Calculated properties

When Cs1 S3 Sc1 Zn1 (Cmcm, orthorhombic) is calculated with r²SCAN+rVV10, the M_tot is 0.00 μB per formula unit.

We ran DFT-HSE06 on Ba3SnO (Imma) and found that its total spin moment is 0.00 μB/formula unit.

When Br1 Cl7 Cs4 Ge2 (Cm, monoclinic) is calculated with r²SCAN+rVV10, the M_tot is 0.00 μB per formula unit.

We ran r²SCAN+U on Cr1 Cu1 O4 Ti1 (P31m, trigonal) (remark: the magnetic order is undecided) and found that its magnetic moment is 0.33 μB/formula unit.